First-principles data

crystal  space group  functional  work function [eV]
(110) Hf₂In₄Ga surface  P4/mbm  r²SCAN  3.98